Simulation summary

formula	space group	case	method	remark	E_surf [J/m²]
Ta3Ir12As2	C222	(010) surface	r²SCAN	-	0.25
Zn₂SiO₅	Imm2, orthorhombic	(211) slab	r²SCAN	may be polar	1.06
Er₅Pt₃	P6₃/mcm, hexagonal	(0001) slab	r²SCAN	-	1.00
Al₅PAsSb₃	Imm2, orthorhombic	(010) slab, 8.4 Å film	r²SCAN+D3(BJ)+SOC	doubtful: it includes the strain energy of another functional's geometry	0.83
B₈AsP	R3m, rhombohedral	(101̄1) slab	r²SCAN+rVV10	may be polar	2.58
ZrMoN₂	P6₃/mmc, hexagonal	(101̄3) slab	r²SCAN	-	1.28
Ca₅Au₄	P2₁/c, monoclinic	(110) slab	r²SCAN+rVV10	-	0.85
Zr₂TaC₂	C2/c, monoclinic	(010) slab, terminated by a half-occupied layer of Zr over a half-occupied layer of Zr and ZrC₂	r²SCAN	-	2.56
Ac₃AsS₃	R3c, rhombohedral	(101̄0) slab	r²SCAN	-	0.83
Zr₂₁S₈	I4/m, tetragonal	(110) slab	r²SCAN	-	1.55
In2TeS2	I41md	(112) surface	r²SCAN+rVV10	-	0.59
LiBa₃RuNb₄O₁₅	P1̄, triclinic	(100) slab	r²SCAN	may be polar	0.96